Computed values

| Formula | Space group | Method | Volume of the unit cell [Å³] | Number of formula units Z |
|---|---|---|---|---|
| NH3Br | Cm | r²SCAN+D4 | 347.0 | 4 |